Simulation summary

Calculations on tetragonal RuRh₃Al₄ in P4/mmm with HSE12 yield a calculated band gap of 0.0 eV.

With HSE06+D3, we obtain for trigonal Ho₂O₂Se in P3̄m1 (remark: 4f levels left out) a calculated band gap of 3.1 eV.

Calculations on ThCr2Si2-type LaNi₂As₂ (under biaxial strain of -1.5% in the (001) plane) with HSE06 yield a calculated band gap of 0.0 eV.

Calculations on tetragonal In₂GeSe in I4̄2d with HSE06+D3 yield a calculated band gap of 0.6 eV.

Calculations on mullite-type BiMn₂O₅ with B3LYP yield a calculated band gap of 3.2 eV. When it is measured, the band gap is 1.2 eV (approximate value).

With HSE06+D3, we obtain for rhombohedral C₃H₁₂GaN in R3m a calculated band gap of 6.9 eV.

Calculations on monoclinic Ca₂GaN in P2₁/m with HSE06 yield a calculated band gap of 0.0 eV.

With HSE06, we obtain for trigonal K₂Pb₂Ge₂O₇ in P3̄ a calculated band gap of 4.1 eV.

Calculations on CuAs2O4 in P42/mbc with r2SCAN yield a calculated band gap of 1.6 eV.

Calculations on orthorhombic Li₂GeSe₂Te in Imm2 (under biaxial strain of +1.5% in the (001) plane) with HISS+SOC yield a calculated band gap of 1.9 eV.

With HSE06+D3, we obtain for orthorhombic elemental chlorine in Cmce (+1.5% [100] uniaxial strain) (remark: doubtful: the cell may not be fully relaxed) a calculated band gap of 4.4 eV.

With r2SCAN, we obtain for cubic MnIr₂Zn in Fm3̄m a calculated band gap of 0.0 eV.